Calculated properties

At the r2SCAN with HSE06 band edges level, the Pb_{Nb} defect in monoclinic ClNbO8Pb2Se2 (P21) (remark: further charges may be stable) shows a number of unpaired spins in charge state 0 of 1 and a number of unpaired spins in charge state -1 of 0.00.

At the r2SCAN with HSE06 band edges level, the N_{O} defect in monoclinic Al2Ca4O11Si2 (C2) (4c site (0.02, 0.79, 0.75)) shows a number of unpaired spins in charge state +1 of 2, a number of unpaired spins in charge state 0 of 1 and a number of unpaired spins in charge state -1 of 0.00.

At the r2SCAN+rVV10 with HSE06 band edges level, the V_{Se} defect in monoclinic MgSe2Zn (Cm) (at (0.93, 0, 0.32), Wyckoff 2a) shows a number of unpaired spins in charge state +2 of 0.00, a number of unpaired spins in charge state 0 of 0.00, a number of unpaired spins in charge state -1 of 1 and a number of unpaired spins in charge state -2 of 0.00.

At the r2SCAN with HSE06 band edges level, Se on Al's site in AgAl3As2Se2 (P-4m2) (site 1d at 0 0 0.5) shows a number of unpaired spins in charge state +1 of 0.00, a number of unpaired spins in charge state 0 of 1 and a number of unpaired spins in charge state -1 of 0.00.